SrV6O11 (Cc, monoclinic)
functional: r2SCAN+U
highest phonon frequency: 767 cm-1
highest longitudinal phonon frequency at gamma: 746 cm-1
mean phonon frequency: 366 cm-1
Debye temperature of the mean phonon frequency: 702 K
widest phonon gap: 20 cm-1
zero point energy: 68.0 meV/atom

RhS2Br12 (R-3m, rhombohedral)
functional: r2SCAN+rVV10
remark: has imaginary modes; may be too low, without LO-TO splitting
highest phonon frequency: 315 cm-1

La4Ti3O12 (R-3, rhombohedral)
functional: r2SCAN
highest phonon frequency: 756 cm-1
mean phonon frequency: 326 cm-1
Debye temperature of the mean phonon frequency: 626 K
widest phonon gap: 0 cm-1
zero point energy: 60.6 meV/atom
isochoric specific heat at 298 K: 0.422 J/(g K)

Cs3(B12H12)Br (R-3m, rhombohedral)
functional: r2SCAN
highest phonon frequency: 2597 cm-1
mean phonon frequency: 905 cm-1
Debye temperature of the mean phonon frequency: 1736 K
widest phonon gap: 1436 cm-1
zero point energy: 168.3 meV/atom
isochoric specific heat at 298 K: 0.478 J/(g K)

ScNi5 (P6/mmm, hexagonal)
functional: r2SCAN
highest phonon frequency: 393 cm-1
mean phonon frequency: 198 cm-1
Debye temperature of the mean phonon frequency: 380 K
widest phonon gap: 0 cm-1
zero point energy: 36.8 meV/atom
isochoric specific heat at 298 K: 0.406 J/(g K)

AlAsO3 (R-3)
functional: r2SCAN+rVV10
highest phonon frequency: 854 cm-1
highest longitudinal phonon frequency at gamma: 854 cm-1
mean phonon frequency: 438 cm-1
Debye temperature of the mean phonon frequency: 840 K
widest phonon gap: 17 cm-1
zero point energy: 81.5 meV/atom

Rb2CrO4 (Pnma)
functional: r2SCAN
highest phonon frequency: 976 cm-1
highest longitudinal phonon frequency at gamma: 976 cm-1
mean phonon frequency: 320 cm-1
Debye temperature of the mean phonon frequency: 614 K
widest phonon gap: 491 cm-1
zero point energy: 59.5 meV/atom

TiPtSi (Pnma)
functional: r2SCAN
remark: may be too low, without LO-TO splitting
highest phonon frequency: 449 cm-1